- ilmenite-type manganese metagermanate (No. 148): r2SCAN+U phonon free energy Fph(50 K) 71 meV atom⁻¹, phonon free energy Fph(100 K) 70 meV atom⁻¹, phonon free energy Fph(200 K) 62 meV atom⁻¹, phonon free energy Fph(298 K) 48 meV atom⁻¹, phonon free energy Fph(600 K) -31 meV atom⁻¹, phonon free energy Fph(1000 K) -191 meV atom⁻¹
- Ca3Ga4O9 (Cmm2), (110) surface, ending in half a plane of O over Ga, from the bulk band edges: hybrid DFT (HSE06) surface IP 7.55 eV
- B₂F₂O₃Sn (No. 157): hybrid DFT (HSE06) theoretical direct band gap 6.01 eV
- C16H12Cl2HgN4O2 (P-1): r2SCAN+rVV10 elastic stiffness constant C45 -3.2 GPa, elastic stiffness constant C46 -3.0 GPa, elastic stiffness constant C56 1.6 GPa